First-principles data

LaIn2Ge2 (#164) by r²SCAN => modulus of elasticity in shear 22.9 GPa, Young's modulus 60.8 GPa, lateral contraction ratio ν 0.33, theoretical density 6.53 g/cm3, bulk modulus B 59.4 GPa, universal elastic anisotropy index 2.3
CdBeO2 (#122) by r²SCAN => modulus of elasticity in shear 61.1 GPa, Young's modulus 162 GPa, lateral contraction ratio ν 0.32, theoretical density 6.15 g/cm3, bulk modulus B 145 GPa, universal elastic anisotropy index 1.8
AgZnAl (P3m1) by r²SCAN => modulus of elasticity in shear 24.5 GPa, Young's modulus 67.9 GPa, lateral contraction ratio ν 0.38, theoretical density 7.00 g/cm3, bulk modulus B 96.7 GPa, universal elastic anisotropy index 2.7
Sc6GeP2S3 (C2/m) by r²SCAN => modulus of elasticity in shear 67.3 GPa, Young's modulus 164 GPa, lateral contraction ratio ν 0.22, theoretical density 3.71 g/cm3, bulk modulus B 96.9 GPa, universal elastic anisotropy index 0.31
Li2HfS3 (C2/m) by r²SCAN => modulus of elasticity in shear 35.4 GPa, Young's modulus 86.5 GPa, lateral contraction ratio ν 0.22, theoretical density 4.49 g/cm3, bulk modulus B 51.1 GPa, universal elastic anisotropy index 0.34
KTlLa4O4Te3 (#65) by PBEsol => modulus of elasticity in shear 22 GPa, Young's modulus 55 GPa
SrMg3Rh2 (#191) by r²SCAN => modulus of elasticity in shear 31 GPa, Young's modulus 80 GPa
MgFeSiO4 olivine by r2SCAN+U => modulus of elasticity in shear 59 GPa, Young's modulus 155 GPa